Within HSE, KBaHgSb in F-43m is found to have a cell volume (Z = 4) of 581.3 Å³ and a volume per atom of 36.33 Å³.

Within rev-vdW-DF2, Sr3Bi2Se6 in R-3m is found to have a unit cell volume (hexagonal axes) of 983.8 Å³ and a number of formula units Z of 3.

Within r²SCAN, Sr6InAl in I4/mmm is found to have a unit cell volume of 704.3 Å³ and a number of atoms in the cell of 16.

Mg4CdS5 in I-4m2 was studied in GGA-PBEsol, where its unit cell volume (20 atoms) equals 459.5 Å³.

HgPb2Sb2 in R-3m was studied in r2SCAN+rVV10, where its cell volume (hexagonal axes, Z = 3) equals 445.2 Å³.

Within r²SCAN, La4N3F3 in P2/m is found to have a cell volume V of 177.3 Å³ and a number of formula units Z of 1.

Rb2AgCuI4 in I-42m was studied in r²SCAN, where its unit cell volume equals 573.9 Å³ and its number of formula units Z equals 2.

Within r²SCAN, CsTlHfF6 in P-3m1 is found to have a unit cell volume of 330.8 Å³, a number of atoms in the cell of 18 and a volume per atom of 18.38 Å³.

Hg2GaTe3Br in Pc was studied in r2SCAN+rVV10, where its volume of the unit cell (Z = 2) equals 468.0 Å³.

Hf3Ni3Ge2Si in P-62m was studied in SevenNet-0 (machine-learned potential), where its unit-cell volume equals 135.3 Å³ and its number of atoms in the cell equals 9.

K2Li2BaNiAs2S2 in Pmma was studied in r2SCANh, where its volume of the unit cell equals 473.0 Å³, its number of formula units Z equals 2 and its volume per atom equals 23.65 Å³.

Within PET-MAD-S 1.6 (machine-learned potential), Ga5AlN4P2 in P3m1 is found to have a cell volume V of 166.0 Å³ and a number of atoms in the cell of 12.

Within GGA-PBEsol, rock-salt ZrN in Fm-3m is found to have a unit-cell volume of 94.33 Å³ and a number of atoms in the cell of 8.

SrLa2ZrO6 in R3 was studied in HSE, where its cell volume (hexagonal axes) equals 480.4 Å³ and its number of atoms in the cell equals 30.

Y2Ga2Se in R-3m was studied in GGA-PBEsol, where its unit cell volume (hexagonal axes) equals 321.6 Å³ and its number of formula units Z equals 3.

pyrite-type PtSb2 was studied in PET-MAD-S 1.6 (machine-learned potential), where its cell volume V equals 276.7 Å³ and its number of atoms in the cell equals 12.

Within r²SCAN, Ta19Nb4Pb2 in I4/m is found to have a unit-cell volume of 926.0 Å³, a number of atoms in the cell of 50 and a volume per atom of 18.52 Å³.

Ba2InNb3O10 in Amm2 was studied in r²SCAN, where its unit cell volume (32 atoms) equals 497.3 Å³ and its volume per atom equals 15.54 Å³.

Within r²SCAN, CsAmW2O8 in C2/c is found to have a unit cell volume (48 atoms) of 686.9 Å³.

Within SevenNet-0 (machine-learned potential), Mg2CdZnO4 in P-42m is found to have a cell volume (8 atoms) of 107.6 Å³.

Within r²SCAN, Sr2NiCuP2 in P-6m2 is found to have a conventional cell volume of 121.5 Å³ and a number of formula units Z of 1.

Al5NPAs3 in Cm was studied in GFN1-xTB (tight binding), where its unit-cell volume (Z = 2) equals 383.7 Å³ and its volume per atom equals 19.18 Å³.

AuCuGa2O4 in P-6m2 was studied in GGA-PBEsol, where its cell volume V equals 91.51 Å³, its number of formula units Z equals 1 and its volume per atom equals 11.44 Å³.

Within PET-OMat-S (machine-learned potential), Ta3N5 in Cmcm is found to have a unit cell volume (Z = 4) of 416.5 Å³ and a volume per atom of 13.02 Å³.